DFT results

With r²SCAN+rVV10, we obtain for monoclinic Na2LiY3Se6 in C2/m, no. 12 an average self-force constant of Na of 36 N/m, an average self-force constant of Li of 10 N/m, an average self-force constant of Y of 126 N/m and an average self-force constant of Se of 93 N/m. With DFT-PBEsol, we obtain for tetragonal V4PtGa3 in P-4m2, no. 115 a volume per atom of 13.7 Å³ per atom.